DFT results

tetragonal intermetallic Sr2Au4Sn3Bi (space group P-4m2) by r2SCAN -> Fermi-level DOS including spin-orbit effects 0.38 per eV per atom
monoclinic K2LiTe2 (potassium lithium telluride) (space group C2/m) by r2SCAN+rVV10 -> calculated smallest direct gap 1.61 eV, bandgap calculated with spin–orbit coupling (SOC) 1.41 eV
monoclinic Cu2HgGeSSe3(010) slab (space group Cm), 8.0 Å thick film by HSE12s -> surface ionisation energy 6.40 eV
tetragonal CdGeBi2 (space group I-42d) by r2SCAN+rVV10 -> partial DOS of Cd 4d states at E_F per eV and Cd atom 0.003, partial DOS of Ge 4s states at E_F per eV and Ge atom 0.017, partial DOS of Ge 4p states at E_F per eV and Ge atom 0.027, partial DOS of Bi 6s states at E_F per eV and Bi atom 0.004, partial DOS of Bi 6p states at E_F per eV and Bi atom 0.090
orthorhombic intermetallic Pt5NiCu6(001) slab (space group Immm), 11.4 Å thick film by rMS-RPBEl (remark: doubtful: it includes the strain energy of another functional's geometry) -> specific surface energy 1.81 J/m2
TaTi3C4 (space group Cmmm), neutral C interstitial, 32-atom cell by r2SCAN -> density of electronic states g(E) within roughly 0.4 eV on either side of the Fermi level 0.234 states/eV per atom
tetragonal MnGaSi (manganese gallium silicide) (space group I4/mmm), (101) slab, 8.7 Å thick film by PBEsol -> vacuum work function 4.35 eV
monoclinic Na4Ag3Br8 (sodium silver bromide) (space group C2/m) by r2SCAN+rVV10 -> ΔE_f -1.11 eV per atom
rhombohedral InGa2B2Sb5 (space group R3m) by r2SCAN -> average volume per atom 25.6 Å³/atom
orthorhombic Ag2CrTe4 (silver chromium telluride) (space group Imma) by r2SCAN+rVV10 -> EFG V_zz (Cr) -0.76 ×10²¹ V/m², asymmetry parameter of the electric field gradient at Cr 0.17, unsigned quadrupole coupling constant (QCC) of Cr 2.74 MHz, highest ν_NQR(Cr) 1.38 MHz
Ba2YInSe5 (space group Cmc21) by r2SCAN -> ΔE_f -1.93 eV per atom
ottemannite Sn2S3 (space group Pnma), P at the S position (P_{S}), 4c site (0.02, 0.25, 0.39), most favorable growth conditions for this defect by r2SCAN+rVV10 with HSE06 band edges (remark: further charges may be stable) -> formation energy (E_F = E_g/2) 0.79 eV